First-principles data

r2SCAN+rVV10 gives InSrRbTe₃ [Cmcm] a magnitude of the Sr quadrupole coupling constant of 21.2 MHz, a highest Sr NQR frequency of 3.50 MHz, an electric field gradient V_zz at In of -11.6 ×10²¹ V/m², a (V_xx − V_yy)/V_zz at the In site of 0.46, a magnitude of the In quadrupole coupling constant of 216 MHz and a highest In NQR frequency of 35.4 MHz.
r²SCAN predicts that Au₂PdNb [P4/mmm] has a magnitude of the Pd quadrupole coupling constant of 57.2 MHz and a highest Pd NQR frequency of 17.1 MHz.
r²SCAN predicts that LiPtBi2 [P-3m1] has a magnitude of the Bi quadrupole coupling constant of 104 MHz and a highest Bi NQR frequency of 17.3 MHz.
r2SCAN+rVV10 gives ZnLaBa₂Se₅ [Cmc2₁] a magnitude of the Zn quadrupole coupling constant of 6.73 MHz and a highest Zn NQR frequency of 1.90 MHz.
r²SCAN gives LaFeBN [P4/nmm] a magnitude of the N quadrupole coupling constant of 0.166 MHz and a highest N NQR frequency of 0.124 MHz.
r²SCAN gives Al₆ZnTi [P4/mmm] a magnitude of the Zn quadrupole coupling constant of 6.05 MHz and a highest Zn NQR frequency of 1.81 MHz.
r²SCAN gives Cu₈CaSb₄ [I4/m] a magnitude of the Sb quadrupole coupling constant of 74.4 MHz and a highest Sb NQR frequency of 22.2 MHz.
r2SCAN+U gives Sr4Ta3VO12 [Im-3m] a magnitude of the Ta quadrupole coupling constant of 1814 MHz, a highest Ta NQR frequency of 389 MHz and an electric field gradient V_zz at V of 0.00 ×10²¹ V/m².
r²SCAN gives LaCoNiSi2 [I-4m2] a magnitude of the Co quadrupole coupling constant of 35.6 MHz, a highest Co NQR frequency of 7.62 MHz, an electric field gradient V_zz at Ni of -2.81 ×10²¹ V/m², a (V_xx − V_yy)/V_zz at the Ni site of 0.00, a magnitude of the Ni quadrupole coupling constant of 11.0 MHz and a highest Ni NQR frequency of 5.50 MHz.
r²SCAN predicts that AlZnGd₃S₇ [P6₃] has a magnitude of the Zn quadrupole coupling constant of 44.1 MHz, a highest Zn NQR frequency of 13.2 MHz, an electric field gradient V_zz at Al of -0.162 ×10²¹ V/m², a (V_xx − V_yy)/V_zz at the Al site of 0.00, a magnitude of the Al quadrupole coupling constant of 0.576 MHz and a highest Al NQR frequency of 0.173 MHz.
r²SCAN predicts that Ga₅CuIrLa [Imm2] has a magnitude of the Cu quadrupole coupling constant of 7.17 MHz and a highest Cu NQR frequency of 4.04 MHz.
r2SCAN+U+rVV10 gives C4H16Mn2N2O14P2 [P21/c] a magnitude of the Mn quadrupole coupling constant of 12.0 MHz, a highest Mn NQR frequency of 3.43 MHz, an electric field gradient V_zz at P of 3.66 ×10²¹ V/m² and a (V_xx − V_yy)/V_zz at the P site of 0.15.